* Rb2LiAuH6 (space group I4/mmm): PET-OMat-S (machine-learned potential) unit cell volume (20 atoms) 332.9 Å³
* trigonal Rh4NiMn5 (space group P3m1): DFT (PBEsol) unit cell volume (Z = 1) 117.1 Å³
* TiSiO4 (space group F-43m): DFT-LDA unit cell volume (24 atoms) 482.2 Å³
* trigonal Ga3Sc5N7P (space group P3m1): DFT (PBEsol) unit cell volume (16 atoms) 225.1 Å³
* defect stannite ZnIn2Se4: r2SCAN+rVV10 unit cell volume 376.6 Å³, number of formula units Z 2, volume per atom 26.90 Å³
* CdZnSSe (space group P3m1): MACE-MPA-0 (machine-learned potential) unit cell volume 99.48 Å³, number of formula units Z 1, volume per atom 24.87 Å³
* Dy6UO12 (space group P21/c): r2SCAN meta-GGA unit cell volume 1066 Å³, number of formula units Z 4, volume per atom 14.03 Å³
* tetragonal Fe4Pt4Ni (space group I4/mmm): DFT (PBEsol) unit cell volume (Z = 2) 236.5 Å³, volume per atom 13.14 Å³
* rhombohedral Mg3Mo7O24 (space group R-3c): r2SCAN+U unit cell volume (hexagonal axes) 3268 Å³, number of formula units Z 6
* orthorhombic PbSe (space group Cmcm): rVV10 unit cell volume 234.3 Å³, number of formula units Z 4
* Rb2PdCd2Cl8 (space group C2/m): DFT (PBEsol) unit cell volume (Z = 2) 679.3 Å³
* cubic In4Sb3P (space group P-43m): DFT-LDA unit cell volume 251.5 Å³, number of formula units Z 1
* gamma-CsPbI3 (space group Pnma): PBE0 unit cell volume (20 atoms) 986.2 Å³
* orthorhombic Y8Si (space group Pbcm): r2SCAN meta-GGA unit cell volume (36 atoms) 1144 Å³
* tetragonal Cs2BeO2 (space group I4/mmm): HSE06 hybrid DFT unit cell volume 247.3 Å³, number of formula units Z 2
* trigonal Hf2GeSeS4 (space group P3m1): HSE06 hybrid DFT unit cell volume (Z = 1) 215.0 Å³, volume per atom 26.88 Å³
* Sc3VRu4 (space group P4/mmm): r2SCAN meta-GGA unit cell volume 123.9 Å³, number of formula units Z 1
* rhombohedral PtCoO2 (space group R-3m): DFT (PBEsol) unit cell volume (hexagonal axes) 121.1 Å³, number of atoms in the cell 12
* SrZn2F6 (space group C2/m): r2SCAN+SOC unit cell volume 263.4 Å³, number of atoms in the cell 18
* CdSnF6 (space group R-3): DFT (PBE) unit cell volume (hexagonal axes, 24 atoms) 400.2 Å³
* orthorhombic ZrNiGe2 (space group Pmn21): PET-OMat-S (machine-learned potential) unit cell volume 132.5 Å³, number of formula units Z 2
* W2GaC (space group P63/mmc): BLYP unit cell volume 113.2 Å³, number of formula units Z 2
* monoclinic CaPdO3 (space group C2/m): MACE-MPA-0 (machine-learned potential) unit cell volume 263.7 Å³, number of atoms in the cell 20
* KBa3Ge4 (space group Imm2): r2SCAN meta-GGA unit cell volume (16 atoms) 525.0 Å³